First-principles data

When V5S4 (I4/m) is calculated with DFT-HSE06, the maximum hole effective mass over all directions is 33 m₀, the m_h* (DOS) is 9.9 m₀ and the effective density of states in the valence band at 300 K is 7.9e+20 cm⁻³.
We ran DFT-HSE06 on 3R-TaSe2 (R3m) and found that its maximum hole effective mass over all directions is 5.7 m₀, its m_h* (DOS) is 3.2 m₀ and its effective density of states in the valence band at 300 K is 1.4e+20 cm⁻³.